According to r2SCAN, CuTi₈N₄ (C2/m) has a N(E_F) of 0.55 per eV per atom.

At the r2SCAN level, Ru₂Si₃ (P6₃/mmc) shows a minimum optical phonon frequency ω_min at the Γ point (imaginary modes negative) of 91.05 cm-1.

At the r2SCAN level, Ru₂WGa (Fm3̄m) shows a real part of the relative permittivity at 633 nm of 28 and an imaginary part of the dielectric function at 633 nm of 19.

At the HSE06+BSE level, ordered BaHf₀.₅Zr₀.₅F₆ (C222) (under biaxial strain of +1.5% in the (100) plane, other dimensions fixed) shows a binding energy of the first direct exciton of 2.486 eV, an optical gap (lowest bright exciton) of 7.234 eV and a n_BSE(589 nm) of 1.615.

According to r2SCAN+rVV10, Hf₅P₂Te₄ (R3̄m) has an area-normalized exfoliation energy of 22.8 meV Å⁻², an energy per atom required to isolate a layer from the bulk of 26 meV atom⁻¹, an E_exf (lower-energy stacking) of 23.1 meV Å⁻², a monolayer density of states at the Fermi level of 0.24 per eV per atom and a Φ_monolayer of 5.14 eV.

According to r2SCAN, YZr₂Ga₉ (P4/mmm) has a ħω_p (intraband, unscreened) of 6.02 eV, a lowest plasmon energy ħω_pl of 14.87 eV, a plasmonic figure of merit −ε′/ε″ at 633 nm of 0.14, an α_s (opaque sample) of 31 %, a T_vis of a 10 nm film of 17 % and a width of the hyperbolic region of 0.00 eV.

At the HSE06 + spin-orbit coupling level, Zn0.125Cd0.6875Mg0.1875S/ZnSe0.25Te0.75 on InP(001) shows a conduction band step from Zn₀.₁₂₅Cd₀.₆₈₇₅Mg₀.₁₈₇₅S to ZnSe₀.₂₅Te₀.₇₅ of 0.813 eV, a valence band step from ZnSe₀.₂₅Te₀.₇₅ to Zn₀.₁₂₅Cd₀.₆₈₇₅Mg₀.₁₈₇₅S of -1.415 eV, a theoretical energy gap of Zn₀.₁₂₅Cd₀.₆₈₇₅Mg₀.₁₈₇₅S of 2.465 eV and a theoretical energy gap of ZnSe₀.₂₅Te₀.₇₅ of 1.864 eV.

According to HSE06, MgFeScO4 (Imma) has a theoretical direct gap E_g^dir of 4.24 eV.

At the r2SCAN+rVV10 level, C₁₂H₁₂Ag₂CoN₈ (P4̄2₁c) shows a net magnetization of 0.09 Bohr magnetons per atom.

According to r2SCAN+rVV10 with HSE06 band edges, Co on Sn's site in MgCdSn2As4 (I-4) (site 2d at 0 0.5 0.75) has an unpaired electron number in the q = +1 state of 0.00, an unpaired electron number in the q = 0 state of 1 and an unpaired electron number in the q = -2 state of 3.

According to r2SCAN, SrScPd2 (P4/mmm) has a ħω_p (intraband, unscreened) of 4.97 eV, an unscreened plasma energy (minimum over polarisation directions) of 4.89 eV, a lowest plasmon energy ħω_pl of 10.24 eV, a plasmonic figure of merit −ε′/ε″ at 633 nm of 0.56, an α_s (opaque sample) of 40 % and a T_vis of a 10 nm film of 42 %.

At the r2SCAN level, Y₂TiPt₃Ge₄ (P4̄m2) shows a ΔE_f of -0.94 eV atom⁻¹.

According to r2SCAN+rVV10, hexagonal C(0001) grown on Bi(0001) has a W_sep of 0.273 J/m^2, a smallest cross-interface atomic separation of 3.52 Å and a work function difference (C minus Bi) of 0.394 eV.

At the r2SCAN+U level, Na₂CoPt₂O₆ (C2/m) shows an electron mass parallel to the b-axis of 1.3 m_e, an effective mass of electrons at an angle of 16° to the crystallographic a axis of 1.4 m_e and a conduction-band effective mass at 16° from the normal to the (001) plane of 3.3 m_e.

At the r2SCAN+rVV10 level, Cu(001) on GaN(101̄0) shows an interfacial distance of 1.96 Å.

According to r2SCAN, Mg₂Pd₅As₂ (P4/mmm) has a N(E_F) of 0.31 per eV per atom.

At the r2SCAN0+SOC level, BaSbBiO₆ (P312) shows a theoretical E_g of 4.64 eV.

According to r2SCAN, TiNi14Zn (P4/mmm) has an average volume per atom of 10.9 Å3/atom.

According to HSE06, Ge substituting for Ta (Ge_Ta) in melt-quenched amorphous TaO (atomic ratio Ta:O = 28.6:71.4) (avg. over sites) (remark: this method failed its lab check; a learned potential made the glass) has a transition level (−1/−3) above E_v of 3.99 eV and a transition level (−1/−3) below E_c of 0.89 eV.

At the r2SCAN + spin-orbit coupling level, CaYAgTe3 (P21/m) shows a VB spin splitting of 0.00 meV, a spin-splitting parameter α of the valence band of 0.00 eV Å, a conduction-electron spin splitting of 0.00 meV and a spin-splitting coefficient α for conduction electrons of 0.00 eV Å.

According to LDA, the (110) surface of MnBiO4 (I41/amd) (10.2 Å film) has a work function of 5.87 eV.

At the r2SCAN+rVV10 level, I4/mcm Nb5Ge3(101) on Fm-3m K2Te(111) (remark: this method failed a lab check: work of separation) shows a W_sep of 0.802 J/m^2.

According to r2SCAN, Ag2In2GeS6 (Cc) has a ΔE_f of -0.53 eV atom⁻¹.

At the r2SCAN level, V4Ir5Zn (P4/mmm) shows a mean Bader basin volume V_Bader of V of 8.9 Å^3, a mean Bader basin volume V_Bader of Ir of 18.3 Å^3 and a mean Bader basin volume V_Bader of Zn of 10.3 Å^3.